First-principles data

amorphous Ti75Ge15Pb10 oxide; r2SCAN with HSE06's shift (remark: a learned potential made the glass); theoretical Tauc gap 3.856 eV; refractive index at 633 nm 2.312